Computed values

Q: What does DFT-r2SCAN give for trigonal BiTh2AcSb2 in P-3m1, no. 164?
A: The unit-cell volume (Z = 1) is 210.2 Å³ and the volume per atom is 35.03 Å³.

Task: estimate the r2SCAN+rVV10 result for yellow-phase SnCsI3 in Pnma, no. 62.
Answer: unit-cell volume (20 atoms) 867.0 Å³

Task: estimate the PET-OMat-S (machine-learned potential) result for orthorhombic Mg3SSe2 in Immm, no. 71.
Answer: unit-cell volume (12 atoms) 238.4 Å³

Q: What does DFT-r2SCAN give for rhombohedral KZn2O4B in R3, no. 146?
A: The unit-cell volume (hexagonal axes) is 341.3 Å³ and the number of formula units Z is 3.

Task: estimate the DFT-PBEsol result for wurtzite BP.
Answer: unit-cell volume 46.18 Å³, number of formula units Z 2 and volume per atom 11.55 Å³

Task: estimate the DFT-PBEsol result for CoSn2 in I4/mcm.
Answer: unit-cell volume 212.4 Å³ and number of atoms in the cell 12

Q: What does DFT-PBEsol give for orthorhombic CuNa2RbO2 in Pnnm, no. 58?
A: The unit-cell volume (12 atoms) is 213.2 Å³.

Q: What does DFT-r2SCAN give for Cu8Ag in I4/mmm?
A: The unit-cell volume is 218.0 Å³, the number of atoms in the cell is 18 and the volume per atom is 12.11 Å³.

Task: estimate the DFT-HSE06 result for orthorhombic PdTl2F3Br in Amm2, no. 38.
Answer: unit-cell volume (Z = 2) 334.2 Å³ and volume per atom 23.87 Å³

Q: What does r2SCAN+rVV10 give for trigonal Zn2Ni3Zr in P-3m1, no. 164?
A: The unit-cell volume (Z = 2) is 155.9 Å³.

Q: What does r2SCAN+rVV10 give for trigonal W2Si in P-3m1, no. 164?
A: The unit-cell volume is 43.88 Å³ and the number of atoms in the cell is 3.

Q: What does DFT-r2SCAN give for monoclinic InCu6Y6Ge2 in C2/m, no. 12?
A: The unit-cell volume is 605.1 Å³ and the number of formula units Z is 2.